First-principles data

GGA-PBEsol predicts that Sn3C2Ge (space group Imm2) has a conventional cell volume (12 atoms) of 232.2 Å³.

HSE06 hybrid DFT gives FeVSbO6 (space group P42nm) a conventional cell volume (18 atoms) of 189.4 Å³ and a volume per atom of 10.52 Å³.

HSE06+D3 predicts that hexagonal mercury arsenide HgAs2 (space group P63/mmc) has a conventional cell volume (Z = 2) of 151.4 Å³.

r2SCAN+D3(BJ) gives monoclinic AlPSe (space group P21/m) a conventional cell volume (6 atoms) of 149.8 Å³.

r2SCAN+rVV10 predicts that cubic rubidium mercury nickel chloride Rb2HgNiCl6 (space group Fm-3m) has a conventional cell volume (40 atoms) of 1012 Å³ and a volume per atom of 25.30 Å³.

HSE06 hybrid DFT gives Sc3Ni (space group Immm) a conventional cell volume of 162.4 Å³ and a number of atoms in the cell of 8.

GGA-PBEsol gives tetragonal Ta-W compound TaW6 (space group I4/mmm) a conventional cell volume (Z = 2) of 223.0 Å³.

GGA-PBEsol predicts that orthorhombic Ta-Mo compound Ta3Mo2 (space group Fmmm) has a conventional cell volume of 332.9 Å³ and a number of formula units Z of 4.

r2SCAN meta-GGA predicts that hexagonal Au-Cd-In compound Au2CdIn2 (space group P63/mmc) has a conventional cell volume (10 atoms) of 231.2 Å³.

r2SCAN+SOC gives Pd4Ag3Al (space group I4/mmm) a conventional cell volume (16 atoms) of 248.9 Å³.

r2SCAN+U predicts that Rb2Co2O5 (space group C2) has a conventional cell volume (18 atoms) of 308.0 Å³.

r2SCAN+U predicts that orthorhombic cobalt ruthenium oxide CoRu2O6 (space group Cmmm) has a conventional cell volume (Z = 4) of 374.4 Å³.

r2SCAN meta-GGA gives orthorhombic Ti-Ta-Pt compound Ti2TaPt3 (space group Imma) a conventional cell volume of 374.6 Å³ and a number of atoms in the cell of 24.

r2SCAN+rVV10 predicts that hexagonal Ca-Al-Zn compound Ca3Al4Zn2 (space group P-62m) has a conventional cell volume of 193.1 Å³ and a number of formula units Z of 1.

r2SCAN meta-GGA predicts that BaSrHgSn (space group F-43m) has a conventional cell volume (16 atoms) of 563.0 Å³.

vdW-DF3-opt1 predicts that cubic cesium mercury lead chloride Cs2HgPbCl6 (space group Fm-3m) has a conventional cell volume of 1281 Å³, a number of formula units Z of 4 and a volume per atom of 32.02 Å³.

GGA-PBEsol gives HgGa4As4S (space group R3m) a conventional cell volume (hexagonal axes) of 694.6 Å³ and a number of atoms in the cell of 30.

GGA-PBEsol gives hexagonal lanthanum ruthenium silicide LaRu3Si2 (space group P6/mmm) a conventional cell volume of 97.94 Å³ and a number of atoms in the cell of 6.

GGA-PBE gives orthorhombic Ba-Bi compound Ba2Bi3 (space group Pmmm) a conventional cell volume of 204.1 Å³ and a number of formula units Z of 1.

GGA-PBE predicts that SmCd (space group Pm-3m) has a conventional cell volume (2 atoms) of 59.54 Å³.

GGA-PBEsol predicts that orthorhombic cesium zinc copper selenide CsZnCuSe2 (space group Cmme) has a conventional cell volume of 527.9 Å³ and a number of atoms in the cell of 20.

HSE06 hybrid DFT predicts that SrSbO2Br (space group P21/m) has a conventional cell volume of 226.4 Å³ and a number of atoms in the cell of 10.

DFT-LDA gives orthorhombic ordered GaP0.5As0.5 (space group Pmn21) a conventional cell volume of 166.4 Å³ and a number of atoms in the cell of 8.

r2SCAN+rVV10 predicts that triclinic GaCuGeP3 (space group P-1) has a conventional cell volume (72 atoms) of 1346 Å³.